{"compound": "Ca3ZrSi2O9", "space_group": "P21/c", "method": "DFT-r2SCAN", "Ca rms displacement from equilibrium along a, ⟨u_a²⟩^(1/2), at 298 K [angstrom]": 0.082, "root-mean-square displacement of calcium atoms along b at 298 K [angstrom]": 0.091, "square root of the c-axis mean-square displacement (MSD) of Ca at 298 K [angstrom]": 0.082, "Zr rms displacement from equilibrium along a, ⟨u_a²⟩^(1/2), at 298 K [angstrom]": 0.062, "root-mean-square displacement of zirconium atoms along b at 298 K [angstrom]": 0.072, "square root of the c-axis mean-square displacement (MSD) of Zr at 298 K [angstrom]": 0.064}
{"compound": "Cu2IrO5", "space_group": "C2/c", "method": "DFT-r2SCAN", "Cu rms displacement from equilibrium along a, ⟨u_a²⟩^(1/2), at 298 K [angstrom]": 0.073, "root-mean-square displacement of copper atoms along b at 298 K [angstrom]": 0.073, "square root of the c-axis mean-square displacement (MSD) of Cu at 298 K [angstrom]": 0.073, "Ir rms displacement from equilibrium along a, ⟨u_a²⟩^(1/2), at 298 K [angstrom]": 0.065, "root-mean-square displacement of iridium atoms along b at 298 K [angstrom]": 0.057, "square root of the c-axis mean-square displacement (MSD) of Ir at 298 K [angstrom]": 0.056}
{"compound": "Pr4O4Se3", "space_group": "Amm2", "method": "DFT-r2SCAN", "Pr rms displacement from equilibrium along a, ⟨u_a²⟩^(1/2), at 298 K [angstrom]": 0.078, "root-mean-square displacement of praseodymium atoms along b at 298 K [angstrom]": 0.069, "square root of the c-axis mean-square displacement (MSD) of Pr at 298 K [angstrom]": 0.080, "O rms displacement from equilibrium along a, ⟨u_a²⟩^(1/2), at 298 K [angstrom]": 0.081, "root-mean-square displacement of oxygen atoms along b at 298 K [angstrom]": 0.074, "square root of the c-axis mean-square displacement (MSD) of O at 298 K [angstrom]": 0.094}
{"compound": "Zn3WN4", "space_group": "Pmn21", "method": "DFT-r2SCAN", "Zn rms displacement from equilibrium along a, ⟨u_a²⟩^(1/2), at 298 K [angstrom]": 0.078, "root-mean-square displacement of zinc atoms along b at 298 K [angstrom]": 0.078, "square root of the c-axis mean-square displacement (MSD) of Zn at 298 K [angstrom]": 0.079, "W rms displacement from equilibrium along a, ⟨u_a²⟩^(1/2), at 298 K [angstrom]": 0.055, "root-mean-square displacement of tungsten atoms along b at 298 K [angstrom]": 0.055, "square root of the c-axis mean-square displacement (MSD) of W at 298 K [angstrom]": 0.058}